According to DFT-r2SCAN, GaZr2(PO4)3 [R-3c] has a ratio of bulk to shear moduli (K/G) of 2.48, a speed of sound (longitudinal) of 7.43 km s⁻¹, a transverse sound velocity of 3.80 km s⁻¹, an average acoustic velocity of 4.26 km s⁻¹, a Θ_D of 517 K and a minimum lattice thermal conductivity of 1.4 W/mK.

At the r2SCAN+rVV10 level, the (001) surface of KMnAs [P4/nmm] (top layer K, then As) (remark: The ionisation energy lies outside the usual range, so it may be wrong) shows an E_surf of 0.22 J m-2.

At the DFT-r2SCAN level, CuMg14AlO16 [Pmmm] shows a u_rms(Al) along a at 298 K of 0.109 Å, a u_rms(Al) along b at 298 K of 0.062 Å, an rms displacement of Al along c at 298 K of 0.052 Å, a u_rms(O) along a at 298 K of 0.066 Å, a u_rms(O) along b at 298 K of 0.065 Å and an rms displacement of O along c at 298 K of 0.064 Å.

According to DFT-r2SCAN, SrMg3Ga [P21/m] has a Re(ε) at 633 nm of -5.3 and an Im(ε) at 633 nm of 28.

According to r2SCAN shifted to the HSE06 gap, RaCO3 [Pnma] has a n_a(589 nm) of 1.57, a refractive index along the b axis at 589 nm of 1.71 and a n (E ∥ c, λ = 589 nm) of 1.71.

At the DFT-r2SCAN level, PtAu2 [P-3m1] shows an atomic volume of 16.7 Å³ per atom.

According to DFT-r2SCAN, Rb3Na2AgF9 [C2/m] has a plasma frequency ω_p of 0.51 eV, a √⟨v_F²⟩ of 0.50 ×10⁵ m/s, a product of electrical resistivity ρ and carrier mean free path λ of 105 ×10⁻¹⁶ Ω m², a lowest Drude plasma frequency of 0.31 eV, a maximum plasma energy ħω_p of 0.74 eV and a product of resistivity and electron mean free path along the most favourable axis of 52.0 ×10⁻¹⁶ Ω m².

According to DFT-r2SCAN, Pd9PtGa2 [P4/mmm] has an occupation n_4p per Ga atom of 2.0 and an E_F-referenced center of mass of the occupied Ga 4p partial DOS of -3.92 eV.

According to PET-OMat-S (machine-learned potential), CuBiS [P1] has a compression modulus of 29 GPa.

At the r2SCAN+rVV10 shifted to the HSE06 gap level, C15H19NO [P-1] shows a refractive index n at 18° from [100] (λ = 589 nm) of 1.61, a n(589 nm) at 16° from the b axis of 1.72 and a refractive index n for 589 nm light polarised at 17° to the c axis of 2.14.

According to r2SCAN with HSE06 band edges, the point defect Co(Si) in 8H-SiC (on the 2b lattice site, (x, y, z) = (1/3, 2/3, 0.12)) has a no. of unpaired e⁻ (charge +1) of 0.00, a no. of unpaired e⁻ (charge 0) of 1, a no. of unpaired e⁻ (charge -1) of 2 and a no. of unpaired e⁻ (charge -2) of 3.

According to DFT-r2SCAN, Y3Ir7B2 [R-3m] has a bare intraband plasma frequency ħω_p of 2.34 eV, a lowest unscreened intraband plasma energy over electric-field directions of 2.28 eV, a lowest bulk plasmon energy of 15.75 eV, a Q_LSP (−ε′/ε″) at 633 nm of 0.13, a solar absorptance of an opaque sample of 38 % and a visible light transmittance of a 10 nm film of 16 %.

At the DFT-r2SCAN level, Na2BaSiS4 [I-42m] shows an atomic volume of 24.6 Å³ per atom.

At the DFT-r2SCAN level, CoRuF6 [R-3] (3 GPa) (remark: doubtful: the run may have ended in a false, metastable or unconverged electronic or spin state) shows a lowest zone-centre optic mode frequency (negative when imaginary) of -936.4 cm^-1.

According to r2SCAN+U, ScV2O6 [P21/c] has a compression modulus of 148 GPa.

At the DFT-r2SCAN level, the point defect Re(Mo) (next to 6 S) in MoVS3Te [P-6m2] (1 out of 6) shows a density of states N(E) averaged over approximately E_F ± 0.4 eV of 0.416 states/eV per atom, a spin polarization near the Fermi level of -25.73 %, a M_tot per cell of 5.19 μB and a maximum spin magnetic moment on a single atom of 0.877 μB.